{"formula": "Fe2Pt7", "sg": "#162", "xc": "DFT (r2SCAN)", "magnetic moment [μB/formula unit]": 9.19}
{"formula": "HfV3O8", "sg": "#47", "xc": "DFT (r2SCAN)", "remark": "another spin order may be lower", "magnetic moment [μB/formula unit]": 3.0}
{"formula": "MnCo3", "sg": "#194", "xc": "AM05", "total spin moment [μB/formula unit]": 1.8}
{"formula": "Ba6O", "sg": "R-3", "xc": "r2SCAN+rVV10", "net moment [μB/formula unit]": 0.8}